Computed values

| Crystal | Symmetry | System | Method | Remark | Defect's deepest level by HSE06, from the nearer band edge [eV] | Zr's donor level below the conduction-band bottom, by HSE06 [eV] |
|---|---|---|---|---|---|---|
| Bi2O3 | P-421c | Zr on Bi's site | a hydrogen-like model (on r2SCAN's band mass) | a hydrogen-like estimate | 0.00 | 0.00 |